{"formula": "NiF3", "sg": "R-3", "xc": "r2SCAN+U", "vibrational entropy (50 K) [J/(mol K)]": 3.6, "vibrational entropy (100 K) [J/(mol K)]": 17.2, "vibrational entropy (200 K) [J/(mol K)]": 49.6, "vibrational entropy (298 K) [J/(mol K)]": 78.4, "vibrational entropy (600 K) [J/(mol K)]": 139.2, "vibrational entropy (1000 K) [J/(mol K)]": 188.4}
{"formula": "Ba₂Te₃", "sg": "No. 2", "xc": "r2SCAN+rVV10", "isochoric heat capacity (50 K) [J/(mol K)]": 81.0, "isochoric heat capacity (100 K) [J/(mol K)]": 110.5, "isochoric heat capacity (200 K) [J/(mol K)]": 121.0, "isochoric heat capacity (298 K) [J/(mol K)]": 123.0, "isochoric heat capacity (600 K) [J/(mol K)]": 124.5, "isochoric heat capacity (1000 K) [J/(mol K)]": 124.5}
{"formula": "Bi₆Rh₇Y₄", "sg": "No. 229", "xc": "r²SCAN", "energy above hull [meV/atom]": 6, "cohesive energy [eV/atom]": 4.66, "states at Fermi level [per eV per atom]": 0.47, "unenhanced Sommerfeld coefficient [mJ/(mol K²)]": 18.7, "density [g/cm³]": 10.86, "formation energy with spin-orbit coupling [eV/atom]": -0.598}
{"formula": "Pd15InBi4", "sg": "P4/mmm", "xc": "r²SCAN", "energy above hull [meV/atom]": 16, "cohesive energy [eV/atom]": 3.93, "states at Fermi level [per eV per atom]": 0.60, "unenhanced Sommerfeld coefficient [mJ/(mol K²)]": 28.4, "density [g/cm³]": 12.46, "formation energy with spin-orbit coupling [eV/atom]": -0.239}